crystal	symmetry	theory	magnetic moment [μB/formula unit]
In4Sb3As	P-43m	HSE06+D3	0.00
Sc2MoSi2	Immm	DFT (r2SCAN)	0.00
Sb2SiSe5	P-1	HSE06+D3	0.00
NaCaYCdF8	Pmmm	DFT (r2SCAN)	0.00